Calculated properties

Crystal; Symmetry; Theory; Result
EuMg5 intermetallic; P6/mmm; DFT (PBEsol); conventional cell volume (6 atoms) 157.7 Å³
WTlOIBr3; Cm; rVV10; "cell volume V 389.5 Å³; number of formula units Z 2; volume per atom 27.82 Å³"
TiVAl6 intermetallic; P4/mmm; r2SCAN+SOC; "unit cell volume 120.3 Å³; number of atoms in the cell 8; volume per atom 15.04 Å³"
CaIrGa3 intermetallic; Pm-3m; DFT (r2SCAN); "cell volume V (Z = 3) 261.8 Å³; volume per atom 17.45 Å³"
Al3B2As5; Imm2; DFT (r2SCAN); cell volume (Z = 2) 379.0 Å³
C11H12FIN4O3; P1; r2SCAN+D3(BJ); volume of the conventional unit cell (32 atoms) 316.5 Å³
IBr; P21/c; PBEsol+D3; "unit cell volume (Z = 8) 529.3 Å³; volume per atom 33.08 Å³"
Cu2HgSiSe4; I-42m; DFT (PBEsol); "cell volume 352.7 Å³; number of formula units Z 2"
CsAuTlIn3; Cmcm; r2SCAN+rVV10; "volume of the conventional unit cell 695.8 Å³; number of atoms in the cell 24"
Al2CO; P-6m2; DFT (PBEsol); cell volume (Z = 1) 42.05 Å³
Y5AgGa2 intermetallic; I4/mcm; DFT (r2SCAN); "conventional cell volume 841.0 Å³; number of atoms in the cell 32"
yttrium gallium carbide (Y3GaC); Pm-3m; DFT (PBEsol); "unit-cell volume (Z = 1) 111.0 Å³; volume per atom 22.20 Å³"